Simulation summary

DFT-HSE06 predicts that CuAg3Br4 (copper silver bromide) (space group P-43m, No. 215) has a cell volume (Z = 1) of 232.7 Å³.
DFT-HSE06 gives Sn3CaGeO9 (space group C2, No. 5) a conventional cell volume (28 atoms) of 402.8 Å³ and a volume per atom of 14.39 Å³.
PET-OMAD-S+D3(BJ) (machine-learned potential) gives HfF2Br2 (space group Cmmm, No. 65) a unit cell volume (10 atoms) of 269.7 Å³.
r2SCAN+rVV10 predicts that Ac2O3 (actinium(III) oxide) (space group Ia-3, No. 206) has a volume of the conventional unit cell (Z = 16) of 1635 Å³ and a volume per atom of 20.44 Å³.
DFT-r2SCAN gives hexagonal palladium silicide a volume of the conventional unit cell of 127.1 Å³ and a number of atoms in the cell of 9.
DFT-r2SCAN gives the Fe-Ni compound Fe4Ni (space group R-3m, No. 166) a unit-cell volume (hexagonal axes, Z = 3) of 174.3 Å³ and a volume per atom of 11.62 Å³.
DFT-r2SCAN gives K2HgTe2 (potassium mercury telluride) (space group C2/m, No. 12) a unit cell volume (10 atoms) of 440.4 Å³.
DFT-PBEsol predicts that Sr2PtGaGe2 (strontium platinum gallium germanide) (space group P-6m2, No. 187) has a unit cell volume (Z = 2) of 289.3 Å³.
DFT-PBEsol gives CaMg2Se3 (calcium magnesium selenide) (space group Immm, No. 71) a cell volume V of 262.8 Å³ and a number of formula units Z of 2.
DFT-r2SCAN predicts that Ag5Pb2O6 (silver lead oxide) (space group Cm, No. 8) has a cell volume V of 437.6 Å³ and a number of formula units Z of 2.
DFT-HSE06 predicts that YAgSe2 (yttrium silver selenide) (space group P2_12_12_1, No. 19) has a unit cell volume (Z = 4) of 400.8 Å³.
SevenNet-l3i5 (machine-learned potential) gives 3R-copper indium oxide a unit cell volume (hexagonal axes) of 170.3 Å³ and a number of formula units Z of 3.
DFT-PBEsol gives VFeCo2N (vanadium iron cobalt nitride) (space group Pmmm, No. 47) a volume of the unit cell of 50.99 Å³ and a number of atoms in the cell of 5.
MACE-MPA-0+D3(BJ) (machine-learned potential) gives PtHfS2Se2 (space group Pm, No. 6) a unit cell volume of 129.7 Å³ and a number of atoms in the cell of 6.
DFT-r2SCAN predicts that HfSi3O8 (space group P2/m, No. 10) has a unit cell volume (Z = 1) of 106.7 Å³ and a volume per atom of 8.891 Å³.
BEEF-vdW gives Co2ScBSi (space group Fmm2, No. 42) a volume of the unit cell of 236.1 Å³ and a number of formula units Z of 4.
HSE12s gives Zr2WSi2 (zirconium tungsten silicide) (space group P4/mbm, No. 127) a volume of the conventional unit cell of 168.3 Å³ and a number of formula units Z of 2.
DFT-PBE gives ULaSi2Te6 (space group P2/c, No. 13) a unit cell volume (20 atoms) of 782.0 Å³.
DFT-PBE gives the Ni-Sn compound NiSn4 (space group Ccce, No. 68) a cell volume V (20 atoms) of 469.2 Å³.
DFT-r2SCAN gives In2Cu3SnSb3 (indium copper tin antimonide) (space group Cm, No. 8) a unit cell volume of 402.8 Å³, a number of formula units Z of 2 and a volume per atom of 22.38 Å³.
PET-OMat-S (machine-learned potential) predicts that Ag2O3 (space group Pn-3m) has a unit cell volume (Z = 2) of 131.4 Å³.
DFT-PBEsol gives Ga4Se3Te3 (space group Cm, No. 8) a conventional cell volume of 556.4 Å³ and a number of atoms in the cell of 20.
DFT-HSE06 predicts that CsYHgSe3 (cesium yttrium mercury selenide) (space group Cmcm, No. 63) has a unit cell volume (24 atoms) of 772.0 Å³ and a volume per atom of 32.17 Å³.
DFT-PBEsol predicts that Be2ZnCdO4 (beryllium zinc cadmium oxide) (space group Pm, No. 6) has a cell volume of 78.42 Å³ and a number of formula units Z of 1.
DFT-PBEsol predicts that Ba2IrO4 (barium iridium oxide) (space group I4/mmm, No. 139) has a unit-cell volume (Z = 2) of 211.0 Å³.
PET-MAD-S 1.6 (machine-learned potential) predicts that Al2In3N3P2 (space group Cm, No. 8) has a cell volume of 333.3 Å³, a number of formula units Z of 2 and a volume per atom of 16.67 Å³.
DFT-r2SCAN predicts that InI (indium(I) iodide) (space group Fm-3m, No. 225) has a conventional cell volume of 339.4 Å³ and a number of formula units Z of 4.
BEEF-vdW predicts that the Ni-Au compound Ni4Au3 (space group I4/mmm, No. 139) (remark: doubtful: it relaxed to a cell whose proportions differ from the given one's by over 8%) has a volume of the unit cell of 200.5 Å³, a number of formula units Z of 2 and a volume per atom of 14.32 Å³.
DFT-HSE06 gives Y2TeSe2 (space group C2/m) a unit-cell volume (Z = 4) of 620.4 Å³.
DFT-r2SCAN gives Li2IrAs (lithium iridium arsenide) (space group F-43m, No. 216) a unit-cell volume of 207.5 Å³, a number of formula units Z of 4 and a volume per atom of 12.97 Å³.
DFT-PBEsol gives Co2Si (dicobalt silicide) (space group Pnma, No. 62) a conventional cell volume of 123.0 Å³ and a number of atoms in the cell of 12.
DFT-PBEsol predicts that BaMgGa3 (space group F222) (remark: doubtful: it relaxed to a cell whose proportions differ from the given one's by over 8%) has a unit cell volume of 460.3 Å³, a number of formula units Z of 4 and a volume per atom of 23.01 Å³.